Computed values

TaNbS4 (R3m) by DFT (r2SCAN) -> optical transmission window width above the lowest-energy plasmon 0.67 eV, energy width of the hyperbolic regime 0.56 eV, C* 11, CIELAB L* 57, a* value 2, CIE b* -10